Na2PtO2 (Immm) was studied in r²SCAN, where its magnetic moment per formula unit equals 0.00 μB.